GaAs in P42/mnm; r²SCAN+D4; conventional cell volume 189.9 Å³; number of formula units Z 4
Zr3SiC in Pm-3m; OFR2; conventional cell volume 88.15 Å³; number of atoms in the cell 5
Ta3Ru2CN4 in P3m1; r2SCAN meta-GGA; unit-cell volume 107.0 Å³; number of atoms in the cell 10
AcTlSe2 in R-3m; r2SCAN meta-GGA; unit cell volume (hexagonal axes, Z = 3) 415.1 Å³
RbScTiO4 in P21/m; r²SCAN+rVV10; unit cell volume 214.3 Å³; number of formula units Z 2
La3Pd7Au2 in R-3m; r2SCAN meta-GGA; unit cell volume (hexagonal axes) 709.2 Å³; number of atoms in the cell 36
R-phase bismuth iron oxide; SevenNet-l3i5 (machine-learned potential) (remark: not the ground state); conventional cell volume (hexagonal axes) 388.1 Å³; number of formula units Z 6; volume per atom 12.94 Å³
InGa5P2As4 in Pm; PET-OMAD-S (machine-learned potential); cell volume V (Z = 1) 272.1 Å³
Ga4Y3N7 in R3m; PET-OMAD-S (machine-learned potential); cell volume (hexagonal axes, Z = 3) 591.1 Å³
Ba2HgAs2 in Cmc21; r²SCAN+rVV10; cell volume (20 atoms) 644.0 Å³
C14H5AsO5S2W in P-1; r²SCAN+rVV10; cell volume V (Z = 2) 766.6 Å³
Co2Pd2Ni in R3m; EAM (force field); volume of the unit cell (hexagonal axes) 192.2 Å³; number of atoms in the cell 15
Sc3ReC4 in Immm; r2SCAN meta-GGA; unit cell volume 185.9 Å³; number of atoms in the cell 16; volume per atom 11.62 Å³
HfZr2Al in P4/mmm; r2SCAN meta-GGA; volume of the conventional unit cell (Z = 1) 82.81 Å³; volume per atom 20.70 Å³
Zn7S4TeSe2 in Cm; DFT (PBEsol); cell volume (28 atoms) 593.5 Å³; volume per atom 21.20 Å³
Ag2In in P63/mmc; DFT (PBE); unit-cell volume (6 atoms) 118.5 Å³
Ni2NbSi in P-3m1; r2SCAN meta-GGA; cell volume V 995.2 Å³; number of formula units Z 20
Mg2ScTaO6 in P4/mmm; DFT (PBEsol); cell volume (Z = 1) 124.3 Å³; volume per atom 12.43 Å³
TaVMoP3 in P-6; PET-OMAD-S (machine-learned potential); volume of the unit cell 84.81 Å³; number of formula units Z 1
Cr2TiSe4 in Cm; r2SCAN meta-GGA; cell volume 284.3 Å³; number of formula units Z 2
Hg4ZnSeTe4 in I-4m2; Stillinger-Weber (force field); cell volume V 628.5 Å³; number of formula units Z 2
ordered Hf0.5Zr0.5O2 in Pmmn; PET-OMat-S (machine-learned potential); unit cell volume (12 atoms) 136.8 Å³; volume per atom 11.40 Å³
SrAg2Te2 in I4/mmm; DFT-LDA; unit cell volume 253.9 Å³; number of formula units Z 2
orthorhombic ZnGeN2 in Pna21; PET-MAD-S 1.6 (machine-learned potential); unit cell volume 181.5 Å³; number of formula units Z 4; volume per atom 11.35 Å³
KMgBiBr6 in P312; DFT (PBEsol); conventional cell volume (Z = 1) 313.2 Å³
B2 IrAl in Pm-3m; LAK; volume of the unit cell 27.04 Å³; number of formula units Z 1
indium(II) sulfide (InS) in R3m; r²SCAN+D3(BJ); unit-cell volume (hexagonal axes, 12 atoms) 316.8 Å³
Nb4VTl in Amm2; HISS+SOC; volume of the unit cell 212.8 Å³; number of atoms in the cell 12; volume per atom 17.73 Å³
GdTi4C2O4 in Cmc21; r2SCAN meta-GGA; conventional cell volume 469.9 Å³; number of atoms in the cell 44
La2MgIr4Ga3 in P-4m2; r2SCAN meta-GGA; volume of the conventional unit cell 191.8 Å³; number of atoms in the cell 10; volume per atom 19.18 Å³
VCrB2 in Amm2; optB86b-vdW; cell volume V 69.09 Å³; number of formula units Z 2
Ni2Al3 in I4/mmm; MEAM (force field); unit cell volume (10 atoms) 127.9 Å³